Formula & Theory & Remark & Calculated energy gap of the insulator [eV] \\
\hline
4H-SiC channel with an a-Al$_{0.7}$Ta$_{0.3}$O$_{1.8}$ dielectric & dielectric-dependent PBE0 & a learned potential made the glass & 6.64 \\
amorphous Ge0.7Si0.3O2 on Ge7Sn & dielectric-dependent PBE0 & a learned potential made the glass; this method failed its lab check & 7.447 \\
GaSb channel with an a-Ti$_{0.9}$Zr$_{0.1}$O$_2$ dielectric & dielectric-dependent PBE0 & a learned potential made the glass; this method failed its lab check & 4.836 \\